First-principles data

Compound	Symmetry	Functional	Remark	Result
triclinic K4Ni3O6 (potassium nickel oxide)	P1	r2SCAN+U	-	volume of the conventional unit cell 211.1 Å³; number of formula units Z 1; volume per atom 16.24 Å³
KMg2Cd2As3	R-3m	LDA	-	volume of the conventional unit cell (hexagonal axes, 24 atoms) 583.2 Å³; volume per atom 24.30 Å³
tetragonal Bi2 Br1 Cl1 O8 Sb4	I4/mmm	SevenNet-0 (machine-learned potential)	-	volume of the conventional unit cell (32 atoms) 549.3 Å³
CsAuF4	Immm	r²SCAN	-	volume of the conventional unit cell 453.5 Å³; number of formula units Z 4
hexagonal NbFe6Au2Ge4 (niobium iron gold germanide)	P6/mmm	r²SCAN	-	volume of the conventional unit cell 188.1 Å³; number of atoms in the cell 13
monoclinic Se2 Sn1 Te2 Zr1	Pm	PBE+D3(BJ)	-	volume of the conventional unit cell 171.4 Å³; number of atoms in the cell 6
cubic PdSe2	-	r²SCAN	-	volume of the conventional unit cell (12 atoms) 242.6 Å³; volume per atom 20.22 Å³
HfVS2Se2	P-3m1	rVV10	-	volume of the conventional unit cell 132.1 Å³; number of formula units Z 1
farringtonite (Mg3(PO4)2)	-	rev-vdW-DF2	-	volume of the conventional unit cell 321.6 Å³; number of atoms in the cell 26
PbVO3Cl	Pnma	HSE06+D3	-	volume of the conventional unit cell 373.2 Å³; number of atoms in the cell 24; volume per atom 15.55 Å³
monoclinic V2Cr2C3 (vanadium chromium carbide)	C2/m	GGA-PBEsol	-	volume of the conventional unit cell 132.6 Å³; number of atoms in the cell 14
orthorhombic ScPb2TaO6 (scandium lead tantalum oxide)	Amm2	GGA-PBE	-	volume of the conventional unit cell (Z = 2) 283.5 Å³; volume per atom 14.17 Å³
Rb2TlBr3	Immm	GGA-PBEsol	-	volume of the conventional unit cell (Z = 2) 459.3 Å³
hexagonal Cl1 K4 N1	P-6m2	rev-vdW-DF2	-	volume of the conventional unit cell 163.0 Å³; number of atoms in the cell 6
cubic Mg-Ag-Ga compound Mg3Ag8Ga5	Pm-3m	r²SCAN	-	volume of the conventional unit cell (Z = 1) 273.0 Å³
tetragonal Ba-La-Ir-Sn compound BaLaIr4Sn4	P4mm	GGA-PBE	-	volume of the conventional unit cell 230.1 Å³; number of formula units Z 1
PdPtSi	P4/nmm	MACE-MPA-0 (machine-learned potential)	-	volume of the conventional unit cell 91.85 Å³; number of formula units Z 2
Co4AlIn2Ge	Pmmm	PET-OMat-S (machine-learned potential)	-	volume of the conventional unit cell 110.1 Å³; number of formula units Z 1
In2YAlN4	Ama2	LDA	-	volume of the conventional unit cell 457.8 Å³; number of formula units Z 4
orthorhombic La3AlO6 (lanthanum aluminum oxide)	Cmc2_1	HSE	-	volume of the conventional unit cell (40 atoms) 618.8 Å³
Rb6O(PO4)Cl	F-43m	r²SCAN	-	volume of the conventional unit cell 1315 Å³; number of atoms in the cell 52
cubic C3 P1 Ta4	Pm-3m	PET-OMat-S (machine-learned potential)	-	volume of the conventional unit cell 100.5 Å³; number of atoms in the cell 8
tetragonal O5 P1 Ta1	P4/nmm	r2SCAN+D3(BJ)	-	volume of the conventional unit cell 165.2 Å³; number of atoms in the cell 14
PbSnHgSe3	P21/m	HSE	-	volume of the conventional unit cell (12 atoms) 366.4 Å³
rhombohedral CaHg2Zn2Te5 (calcium mercury zinc telluride)	R3m	r²SCAN	-	volume of the conventional unit cell (hexagonal axes) 1021 Å³; number of formula units Z 3; volume per atom 34.05 Å³
cubic Be6 Mn8 O24 S1 Se1 Si6	P23	HISS	not the ground state	volume of the conventional unit cell (Z = 1) 571.9 Å³
MgSiO3	R-3c	GGA-PBE	-	volume of the conventional unit cell (hexagonal axes, 30 atoms) 333.1 Å³
trigonal Ge1 O6 Sb1 Sc1	P321	r²SCAN	-	volume of the conventional unit cell 294.3 Å³; number of formula units Z 3; volume per atom 10.90 Å³
rhombohedral Bi8S9 (bismuth sulfide)	R-3m	rev-vdW-DF2	-	volume of the conventional unit cell (hexagonal axes, 51 atoms) 1409 Å³
monoclinic In-Sn compound InSn2	C2/m	r²SCAN	-	volume of the conventional unit cell (Z = 2) 161.6 Å³; volume per atom 26.94 Å³
orthorhombic Pd-Ag-Sn compound Pd2Ag4Sn	Cmmm	r2SCAN+rVV10	-	volume of the conventional unit cell (28 atoms) 468.7 Å³
orthorhombic Mg-Cd-Ag-Cu compound MgCdAgCu	F222	SevenNet-l3i5 (machine-learned potential)	-	volume of the conventional unit cell (16 atoms) 277.9 Å³